Simulation summary

CuAlSnSe4 [I-4]
functional: r2SCAN with spin–orbit coupling
remark: The undoped crystal's own electrons and holes change the coefficient by 10 μV/K or more up to 10¹⁸ per cm³ at 900 K, and the second set's often at heavier doping and lower temperature too. Those values hang on the gap, and on giving electrons and holes the same relaxation time. r2SCAN usually makes a gap too narrow. HSE06 gives these bands a gap of 1.52 eV
intrinsic thermopower at 600 K with a scattering rate proportional to the density of states: -732 μV/K
intrinsic thermopower at 900 K with a scattering rate proportional to the density of states: -478 μV/K

ThAs₂ [Pnma]
functional: HSE06 with spin–orbit coupling
intrinsic thermopower at 300 K with a scattering rate proportional to the density of states: 8 μV/K
intrinsic thermopower at 600 K with a scattering rate proportional to the density of states: 4 μV/K
intrinsic thermopower at 900 K with a scattering rate proportional to the density of states: 2 μV/K

CuInGeSe₄ [I4̄]
functional: r2SCAN with spin–orbit coupling
remark: The undoped crystal's own electrons and holes change the coefficient by 10 μV/K or more up to 10¹⁸ per cm³ at 900 K, and the second set's often at heavier doping and lower temperature too. Those values hang on the gap, and on giving electrons and holes the same relaxation time. r2SCAN usually makes a gap too narrow. HSE06 gives these bands a gap of 1.64 eV
intrinsic thermopower at 600 K with a scattering rate proportional to the density of states: -837 μV/K
intrinsic thermopower at 900 K with a scattering rate proportional to the density of states: -545 μV/K

CuNbO₃ [P2₁/c]
functional: HSE06 with spin–orbit coupling
intrinsic thermopower at 900 K with a scattering rate proportional to the density of states: -980 μV/K

CaNb₂O₄ [Pbcm]
functional: r2SCAN with spin–orbit coupling
intrinsic thermopower at 900 K with a scattering rate proportional to the density of states: 778 μV/K

kesterite Cu2ZnGeS4 [I-4]
functional: r2SCAN with spin–orbit coupling
remark: The undoped crystal's own electrons and holes change the coefficient by 10 μV/K or more up to 10¹⁸ per cm³ at 900 K, and the second set's often at heavier doping and lower temperature too. Those values hang on the gap, and on giving electrons and holes the same relaxation time. r2SCAN usually makes a gap too narrow. HSE06 gives these bands a gap of 1.91 eV
intrinsic thermopower at 600 K with a scattering rate proportional to the density of states: -823 μV/K
intrinsic thermopower at 900 K with a scattering rate proportional to the density of states: -539 μV/K

gamma-InSe [R3m]
functional: r2SCAN with spin–orbit coupling
remark: The undoped crystal's own electrons and holes change the coefficient by 10 μV/K or more up to 10¹⁸ per cm³ at 900 K, and the second set's often at heavier doping and lower temperature too. Those values hang on the gap, and on giving electrons and holes the same relaxation time. r2SCAN usually makes a gap too narrow. HSE06 gives these bands a gap of 1.13 eV
intrinsic thermopower at 600 K with a scattering rate proportional to the density of states: -670 μV/K
intrinsic thermopower at 900 K with a scattering rate proportional to the density of states: -457 μV/K

AgAuCl4 [C2/c]
functional: HSE06 with spin–orbit coupling
intrinsic thermopower at 900 K with a scattering rate proportional to the density of states: -765 μV/K

SrSn₃Te₄ [P4/mmm]
functional: r2SCAN with spin–orbit coupling
remark: The undoped crystal's own electrons and holes change the coefficient by 10 μV/K or more up to 10¹⁸ per cm³ at 600 K and up to 10¹⁹ at 900 K, and the second set's often at heavier doping and lower temperature too. Those values hang on the gap, and on giving electrons and holes the same relaxation time. r2SCAN usually makes a gap too narrow. HSE06 gives these bands a gap of 0.29 eV
intrinsic thermopower at 300 K with a scattering rate proportional to the density of states: 127 μV/K
intrinsic thermopower at 600 K with a scattering rate proportional to the density of states: 63 μV/K
intrinsic thermopower at 900 K with a scattering rate proportional to the density of states: 46 μV/K

LaAgSb₂ [P4/nmm]
functional: r2SCAN with spin–orbit coupling
remark: The undoped crystal's own electrons and holes change the coefficient by 10 μV/K or more up to 10²¹ per cm³ at 300 K, up to 10²¹ at 600 K and up to 10²¹ at 900 K, and the second set's often at heavier doping and lower temperature too. Those values, of which some even have their sign reversed, hang on the overlap, and on giving electrons and holes the same relaxation time. r2SCAN can close a real gap
intrinsic thermopower at 900 K with a scattering rate proportional to the density of states: -65 μV/K

CuTe₂Br [P2₁/c]
functional: r2SCAN with spin–orbit coupling
remark: The undoped crystal's own electrons and holes change the coefficient by 10 μV/K or more up to 10¹⁸ per cm³ at 600 K and up to 10²⁰ at 900 K, and the second set's often at heavier doping and lower temperature too. Those values, of which some even have their sign reversed, hang on the gap, and on giving electrons and holes the same relaxation time. r2SCAN usually makes a gap too narrow. HSE06 gives these bands a gap of 1.25 eV
intrinsic thermopower at 600 K with a scattering rate proportional to the density of states: -549 μV/K
intrinsic thermopower at 900 K with a scattering rate proportional to the density of states: -374 μV/K

ZrTe₅ [Cm]
functional: HSE06 with spin–orbit coupling
intrinsic thermopower at 300 K with a scattering rate proportional to the density of states: -192 μV/K
intrinsic thermopower at 600 K with a scattering rate proportional to the density of states: -19 μV/K
intrinsic thermopower at 900 K with a scattering rate proportional to the density of states: 50 μV/K

PbS [Cmcm]
functional: HSE06 with spin–orbit coupling
intrinsic thermopower at 600 K with a scattering rate proportional to the density of states: -3 μV/K
intrinsic thermopower at 900 K with a scattering rate proportional to the density of states: 62 μV/K

anti-NiAs-type NbN
functional: HSE06 with spin–orbit coupling
intrinsic thermopower at 300 K with a scattering rate proportional to the density of states: -4 μV/K
intrinsic thermopower at 600 K with a scattering rate proportional to the density of states: -8 μV/K
intrinsic thermopower at 900 K with a scattering rate proportional to the density of states: -14 μV/K

Cd₂P₃I [C2/c]
functional: r2SCAN with spin–orbit coupling
intrinsic thermopower at 900 K with a scattering rate proportional to the density of states: -739 μV/K

HfGeTe [P4/nmm]
functional: HSE06 with spin–orbit coupling
intrinsic thermopower at 900 K with a scattering rate proportional to the density of states: 16 μV/K